r2SCAN+rVV10 gives tetragonal La$_{2}$BiSb$_{4}$ (No. 115) a nearest neighbours (Bi–Sb) of 3.12 Å, a nearest neighbours (Sb–Sb) of 3.12 Å and a nearest neighbours (La–Sb) of 3.30 Å.

r2SCAN meta-GGA predicts that Y₂FeCoGe₂C (Cm, monoclinic) has a nearest neighbours (Fe–C) of 1.77 Å, a nearest neighbours (Co–C) of 1.78 Å, a nearest neighbours (Co–Ge) of 2.36 Å, a nearest neighbours (Fe–Ge) of 2.36 Å and a nearest neighbours (Y–C) of 2.59 Å.

r2SCAN+rVV10 gives monoclinic InZrBr$_{5}$ (No. 15) a nearest neighbours (Zr–Br) of 2.56 Å and a nearest neighbours (In–Br) of 3.19 Å.

r2SCAN meta-GGA gives PuRh3B2 (P6/mmm) a nearest neighbours (Rh–B) of 2.17 Å and a nearest neighbours (Pu–Pu) of 2.89 Å.

r2SCAN meta-GGA predicts that orthorhombic Ca$_{2}$BeP$_{2}$ (No. 36) has a nearest neighbours (Be–P) of 2.13 Å and a nearest neighbours (Ca–P) of 2.87 Å.

r2SCAN meta-GGA gives orthorhombic CaSc$_{2}$Pd$_{4}$Ge$_{4}$ (No. 71) a nearest neighbours (Ge–Ge) of 2.51 Å, a nearest neighbours (Pd–Ge) of 2.52 Å, a nearest neighbours (Sc–Ge) of 2.87 Å and a nearest neighbours (Ca–Ge) of 3.04 Å.

r2SCAN+U gives monoclinic Ba$_{3}$CrZr$_{2}$O$_{9}$ (No. 12) a nearest neighbours (Cr–O) of 1.92 Å, a nearest neighbours (Zr–O) of 2.08 Å and a nearest neighbours (Ba–O) of 2.84 Å.

r2SCAN meta-GGA gives orthorhombic Ba$_{2}$Al$_{3}$ (No. 71) a nearest neighbours (Al–Al) of 2.74 Å and a nearest neighbours (Ba–Al) of 3.54 Å.

r2SCAN+rVV10 gives hexagonal WSe$_{2}$ (tungsten diselenide) (No. 186) a nearest neighbours (W–Se) of 2.53 Å.

r2SCAN meta-GGA gives rhombohedral ordered ScMg$_{0.25}$Zn$_{0.75}$ (No. 166) a nearest neighbours (Sc–Zn) of 2.79 Å and a nearest neighbours (Sc–Mg) of 2.99 Å.

r2SCAN meta-GGA gives rhombohedral YScMg$_{2}$Pd$_{4}$ (No. 166) a nearest neighbours (Sc–Pd) of 2.73 Å, a nearest neighbours (Mg–Pd) of 2.77 Å and a nearest neighbours (Y–Pd) of 2.90 Å.

r2SCAN meta-GGA gives rhombohedral NaMgGa(SO$_{4}$)$_{3}$ (No. 161) a nearest neighbours (S–O) of 1.45 Å, a nearest neighbours (Ga–O) of 1.95 Å, a nearest neighbours (Mg–O) of 1.98 Å and a nearest neighbours (Na–O) of 2.41 Å.

r2SCAN+rVV10 gives monoclinic Rb$_{2}$NdErTe$_{4}$ (No. 10) a nearest neighbours (Er–Te) of 3.08 Å, a nearest neighbours (Nd–Te) of 3.17 Å and a nearest neighbours (Rb–Te) of 3.58 Å.

r2SCAN+U+rVV10 gives monoclinic V$_{3}$SBr$_{4}$Cl$_{3}$ (No. 8) a nearest neighbours (V–S) of 2.34 Å, a nearest neighbours (V–Cl) of 2.37 Å and a nearest neighbours (V–Br) of 2.52 Å.

r2SCAN meta-GGA predicts that CsCl-type TmAu (No. 221) has a nearest neighbours (Tm–Au) of 3.05 Å.

r2SCAN meta-GGA gives trigonal CsCrOsO$_{6}$ (No. 149) a nearest neighbours (Os–O) of 1.86 Å, a nearest neighbours (Cr–O) of 1.92 Å and a nearest neighbours (Cs–O) of 3.04 Å.